DFT results

Calculations on monoclinic lithium nickel dioxide (LiNiO2) in P2_1/c with r2SCAN+U yield a magnetic moment per formula unit of 0.00 μB. Calculations on orthorhombic CeEuCr2O6 in Imm2 with r2SCAN+U yield a total spin moment of 7.0 μB per formula unit. Calculations on PdPt3S4 in P42/m with r2SCAN+rVV10 yield a magnetic moment per formula unit of 0.00 μB. With r2SCAN, we obtain for trigonal Na2BaS2 in P-3m1 a net magnetic moment of 0.00 μB per formula unit. Calculations on rhombohedral Pb2ZnTeO6 in R3 with r2SCANh yield a net moment of 0.00 μB per formula unit. With r2SCAN, we obtain for pyrite-type palladium disulfide a total magnetic moment per formula unit of 0.00 μB. Calculations on GdKSe2 in R-3m with PBEsol (remark: other calculations of this phase find no net moment) yield a total spin moment of 7.0 μB/formula unit. Calculations on tetragonal Rb2NiO2 in I4/mmm with PBE+U (remark: other calculations of this phase find no net moment) yield a total magnetic moment of 2.0 μB/formula unit. Calculations on cubic Au4In7Bi in P-43m with r2SCAN yield a total spin moment of 0.00 μB per formula unit. Calculations on orthorhombic NaYCr2O6 in Pmn2_1 with PBE+U (remark: another spin order may be lower) yield a net moment of 4.0 μB per formula unit. With r2SCAN+rVV10, we obtain for Cs2RaO2 in R-3m a magnetic moment per formula unit of 0.00 μB. Calculations on EuCd2P2 in P-3m1 with HSE06+D3 yield a total magnetic moment of 7.0 μB/formula unit. With r2SCAN, we obtain for chalcopyrite silver gallium diselenide a total magnetic moment per formula unit of 0.00 μB. With PBEsol, we obtain for orthorhombic Co5Ge3 in Cmmm (remark: other calculations of this phase find no net moment) a net magnetic moment of 0.71 μB/formula unit. Calculations on tetragonal NaBaMgGaSe2S2 in P-4 with r2SCAN yield a magnetic moment of 0.00 μB/formula unit. With r2SCAN+rVV10, we obtain for monoclinic silver bismuth tungstate (AgBiW2O8) in C2/m a net moment of 0.00 μB/formula unit. Calculations on PbTiS2 in R-3m with r2SCAN+rVV10 yield a magnetic moment of 0.00 μB per formula unit. With r2SCAN, we obtain for monoclinic NaLu3Si2O9 in P2_1/c a net magnetic moment of 0.00 μB/formula unit. Calculations on antiperovskite Ca3SnO in Pm-3m with r2SCAN yield a total spin moment of 0.00 μB/formula unit. Calculations on tetragonal Sr8Ti7VN16 in P4mm with r2SCAN yield a net magnetic moment per formula unit of 0.00 μB. With r2SCAN+rVV10, we obtain for Na2SnGeI3Br3 in P21/m a net moment per formula unit of 0.00 μB. With r2SCAN, we obtain for trigonal Fe5Si in P-3m1 a magnetic moment of 12.5 μB per formula unit. With r2SCAN, we obtain for monoclinic Nd2GeO4 in C2/m (remark: 4f moments left out) a magnetic moment per formula unit of 0.00 μB. With PBEsol, we obtain for L12 Pd3Fe in Pm-3m a net moment of 4.33 μB per formula unit.